Simulation summary

| crystal | theory | local spin moment on Ce [μB] |
|---|---|---|
| filled skutterudite Ru<sub>4</sub>CeSb<sub>12</sub> | BLYP | 0.82 |